Calculated properties

* Ti2CrAg [P4/mmm]: r²SCAN cell volume V 61.76 Å³, number of formula units Z 1
* BaFeON [I212121]: r²SCAN+rVV10 cell volume V 252.5 Å³, number of formula units Z 4
* Ga5N3As2 [R3m]: HISS cell volume V (hexagonal axes) 453.8 Å³, number of formula units Z 3, volume per atom 15.13 Å³
* WMoSTeSe2 [Cm]: PET-OMat-S+D3(BJ) (machine-learned potential) cell volume V 495.9 Å³, number of formula units Z 4
* CoCl2 [Pbca]: GGA-PBE cell volume V 277.4 Å³, number of atoms in the cell 12
* BaPb2P2 [P-3m1]: LDA cell volume V (5 atoms) 144.5 Å³
* WRh7 [C2/m]: r²SCAN cell volume V (16 atoms) 223.0 Å³
* Na2Cu(SO4)2·6H2O [P21/c]: r²SCAN cell volume V (62 atoms) 597.7 Å³
* silver phosphate [P-43m]: PBEsol+D3(BJ) cell volume V (Z = 1) 109.9 Å³
* Mn8C [Fm-3m]: HSE (remark: doubtful) cell volume V 573.0 Å³, number of formula units Z 4, volume per atom 15.92 Å³
* CoNi2Bi2S2 [I212121]: r²SCAN+rVV10 cell volume V 499.8 Å³, number of formula units Z 4
* Zr2Pt2GaAl [Amm2]: GGA-PBEsol cell volume V 201.5 Å³, number of formula units Z 2, volume per atom 16.79 Å³
* Ba4SbTe2I [I4/mmm]: SG4 cell volume V (16 atoms) 675.9 Å³, volume per atom 42.24 Å³
* GeSn4SiN8 [Pm]: GGA-PBEsol cell volume V 206.4 Å³, number of formula units Z 1
* CdHgTe2 [P3m1]: r²SCAN cell volume V 141.8 Å³, number of formula units Z 1
* RbCoZrF7 [Cmcm]: PBE+U cell volume V (Z = 4) 601.6 Å³